DFT results

Calculations on Li₈Mn₂Pa₂O₁₁ (space group #1) with r2SCAN+U yield a mean Bader basin volume (Li) of 3.1 Å³, a mean Bader basin volume (Mn) of 10.2 Å³, a mean Bader basin volume (Pa) of 15.8 Å³ and a mean Bader basin volume (O) of 15.9 Å³.
Calculations on MgHf2Co3 (space group P4/mmm) with r2SCAN yield a mean Bader basin volume (Mg) of 5.7 Å³, a mean Bader basin volume (Hf) of 14.0 Å³ and a mean Bader basin volume (Co) of 19.6 Å³.
Calculations on molybdenum pentoxide (Mo₂O₅) (space group #59) with r2SCAN+U+rVV10 yield a mean Bader basin volume (Mo) of 10.2 Å³ and a mean Bader basin volume (O) of 14.4 Å³.
Calculations on CaThBr₆ (space group #51) with r2SCAN+rVV10 yield a mean Bader basin volume (Ca) of 14.0 Å³, a mean Bader basin volume (Th) of 20.5 Å³ and a mean Bader basin volume (Br) of 32.9 Å³.